Calculated properties

| formula | space group | functional | electron effective mass m* [m0] |
|---|---|---|---|
| orthorhombic AuS2Cl | C2221 | r²SCAN | 0.54 |